1. Bi2 I1 In1 S4 (space group C2/m), +3% (001) biaxial strain: DFT-r2SCAN longest I–X distance (X = first-shell neighbor) 4.380 Å, lattice strain Δd/d0 of the (001) planes -1.642 %